| Crystal | Symmetry | System | Method | E_surf [J m-2] |
|---|---|---|---|---|
| CaMgGe2O6 | C2/c | (010) surface | DFT-r2SCAN | 1.0 |
| LuInO3 | P63cm | (10-10) surface | DFT-r2SCAN | 1.2 |